First-principles data

| compound | space group | theory | magnetisation μ0M [T] | P(EF) [%] |
|---|---|---|---|---|
| V6O13 | C2/m | r2SCAN+U | 0.21 | 100 |